DFT results

r²SCAN gives Ni8Pt19Ag8Be (P-3m1) (remark: the magnetic order is undecided) a total spin moment per formula unit of 0.00 μB.
r²SCAN predicts that K2NiF4-type Ca2GeO4 has a total spin moment per formula unit of 0.00 μB.
r²SCAN+rVV10 predicts that Tl2PtI4Cl2 (P42/mnm) has a total spin moment per formula unit of 0.00 μB.
r²SCAN predicts that MgTaCo2 (P4/mmm) (remark: other calculations of this phase find no net moment) has a total spin moment per formula unit of 1.31 μB.